According to TASK, Y₃Fe₂Zn (P4/mmm, #123) (remark: another spin order may be lower) has a magnetic moment of 3.18 μB per formula unit.